formula; symmetry; theory; remark; result
Cu2CdO4; I4_1/amd; SevenNet-0 (machine-learned potential); -; cell volume V (Z = 4) 357.0 Å³
KSbSe2; P-1; vdW-DF3-opt2; -; "cell volume V 480.8 Å³; number of atoms in the cell 16"
Rh2InAs; P2_1; r2SCAN+rVV10; -; "cell volume V (Z = 2) 128.6 Å³; volume per atom 16.07 Å³"
IrCo4Ni3; C2/m; SevenNet-l3i5 (machine-learned potential); -; cell volume V (Z = 2) 179.8 Å³
SnSiS4; I-4; r2SCAN meta-GGA; -; "cell volume V 306.2 Å³; number of formula units Z 2"
TiW2N3; Cm; SevenNet-0 (machine-learned potential); -; "cell volume V 124.0 Å³; number of atoms in the cell 12"
Hf2CN; Fd-3m; PET-OMat-S (machine-learned potential); -; cell volume V (Z = 16) 775.5 Å³
Lu2PtH2; P-3m1; r2SCAN meta-GGA; -; cell volume V (5 atoms) 76.35 Å³
IrRuGe; P-62m; SevenNet-l3i5 (machine-learned potential); -; cell volume V (9 atoms) 133.4 Å³
VMnB; P-62m; r2SCAN meta-GGA; -; "cell volume V 84.78 Å³; number of formula units Z 3"
Zr4In2AlGa; Cmmm; r2SCAN meta-GGA; -; "cell volume V 656.1 Å³; number of atoms in the cell 32"
IrAs; Pnma; r2SCAN meta-GGA; -; "cell volume V (8 atoms) 128.0 Å³; volume per atom 16.00 Å³"
cuprous hydride; P6_3mc; r2SCAN+D4; -; "cell volume V 31.20 Å³; number of formula units Z 2; volume per atom 7.800 Å³"
lead hafnium oxide; P4mm; r2SCAN meta-GGA; doubtful; "cell volume V 70.69 Å³; number of formula units Z 1"
delafossite LaCuO2; R-3m; r2SCAN meta-GGA; -; "cell volume V (hexagonal axes) 217.1 Å³; number of atoms in the cell 12"
plumbous oxide; Pm-3m; r2SCAN meta-GGA; -; cell volume V (Z = 1) 32.20 Å³
Ca4Zr3PbO12; Im-3m; HSE06 hybrid DFT; -; "cell volume V 559.8 Å³; number of formula units Z 2; volume per atom 14.00 Å³"
Zn2SnO4; I-42d; DFT (PBEsol); -; "cell volume V 349.6 Å³; number of formula units Z 4"
rhombohedral elemental antimony; -; DFT (PBE); -; cell volume V (hexagonal axes, 6 atoms) 190.6 Å³
γ-copper monobromide; F-43m; PET-MAD-S 1.6 (machine-learned potential); -; cell volume V (8 atoms) 180.1 Å³
ordered Si0.5Ge0.5; P6_3/mmc; MACE-MPA-0 (machine-learned potential); -; cell volume V (4 atoms) 73.49 Å³
wurtzite mercury(II) telluride; -; DFT (PBEsol); -; "cell volume V 138.0 Å³; number of atoms in the cell 4"
TiNi2Si2Bi; P4mm; r2SCAN meta-GGA; -; cell volume V (Z = 3) 291.6 Å³
BaIn2O4; I4/mmm; rev-vdW-DF2; -; "cell volume V 210.0 Å³; number of formula units Z 2"